DFT results

r2SCAN meta-GGA gives ordered Cd0.75Zn0.25F2 (Pm-3m) a hull distance of 51 meV atom⁻¹, a cohesive energy of 3.44 eV per atom and a mass per unit volume of 6.21 g/cm^3.

r²SCAN+U gives B4 O8 U1 (C2/c) a hull distance of 0.0 meV atom⁻¹ and a mass per unit volume of 6.11 g/cm^3.

r2SCAN meta-GGA gives Ba3AgBiO6 (R-3c) a hull distance of 0.0 meV atom⁻¹, a cohesive energy of 4.62 eV per atom, a mass per unit volume of 7.11 g/cm^3 and an E_form (SOC) of -2.005 eV per atom.

r²SCAN+U predicts that Co1 Hg1 O8 Pu2 (Cmmm) has a hull distance of 157 meV atom⁻¹ and a mass per unit volume of 9.01 g/cm^3.

r²SCAN+rVV10 gives RbLiPbI4 (P21/m) a hull distance of 45 meV atom⁻¹, a cohesive energy of 2.79 eV per atom, a mass per unit volume of 4.88 g/cm^3 and an E_form (SOC) of -1.121 eV per atom.

r²SCAN+rVV10 gives TlPdH2Cl8 (P-1) a hull distance of 34 meV atom⁻¹, a cohesive energy of 2.54 eV per atom, a mass per unit volume of 3.60 g/cm^3 and an E_form (SOC) of -0.703 eV per atom.

r²SCAN+rVV10 gives I3 Rb1 Tl2 (I4/mmm) a hull distance of 20 meV atom⁻¹, a cohesive energy of 2.68 eV per atom, a mass per unit volume of 5.49 g/cm^3 and an E_form (SOC) of -0.971 eV per atom.

r2SCAN meta-GGA predicts that Mg2 Mn1 N3 (Cmc2_1) has a hull distance of 110 meV atom⁻¹, a cohesive energy of 4.22 eV per atom and a mass per unit volume of 3.45 g/cm^3.

r2SCAN meta-GGA predicts that DyBi2O4Br (P4/mmm) (remark: 4f levels left out) has a hull distance of 0.0 meV atom⁻¹, a mass per unit volume of 8.65 g/cm^3 and an E_form (SOC) of -2.097 eV per atom.

r²SCAN+rVV10 predicts that PdC6N4H8Cl2 (P-1) has a hull distance of 268 meV atom⁻¹, a cohesive energy of 4.48 eV per atom and a mass per unit volume of 2.28 g/cm^3.

r²SCAN+U predicts that B1 Cu1 F5 (P4/n) has a hull distance of 11 meV atom⁻¹ and a mass per unit volume of 3.71 g/cm^3.

r²SCAN+U+rVV10 predicts that Br2 Cu1 (C2/m) has a hull distance of 0.0 meV atom⁻¹ and a mass per unit volume of 4.94 g/cm^3. As measured, it has a density of 4.77 g/cm³ (monoclinic, 298 K).